Computed values

r2SCAN+rVV10 predicts that 3C-Ag(110) deposited on orthorhombic Ag$_2$SeO$_4$(011), lattice match 2 has a d$_{min}$ (film–substrate) of 2.37 angstrom and an interface dipole barrier of -1.29 eV.
r2SCAN+rVV10 gives tetragonal TiAl$_3$(112) deposited on rhombohedral LiNbO$_3$(11$\bar{2}$0) a d$_{min}$ (film–substrate) of 1.80 angstrom and an interface dipole barrier of -0.206 eV.